First-principles data

crystal  symmetry  theory  remark  result
MgAl₄As₄Se  R3m  PET-OMAD-S+D3(BJ) (machine-learned potential)  -  unit-cell volume (hexagonal axes) 683.7 Å³; number of formula units Z 3
monoclinic HfO₂  -  DFT-PBEsol  doubtful  unit cell volume 135.4 Å³; number of formula units Z 4; volume per atom 11.28 Å³